PrInTe2 (R-3m); Boltzmann equation in r2SCAN+rVV10 (remark: without scattering by electrons); r2SCAN Boltzmann-transport lattice thermal conductivity anisotropy (highest/lowest direction) at 300 K 1.24; smallest principal value of the lattice thermal conductivity tensor at 300 K from the Boltzmann transport equation with r²SCAN 1.12 W/m-K; average lattice thermal conductivity at 300 K (r2SCAN+rVV10) 1.3 W/m-K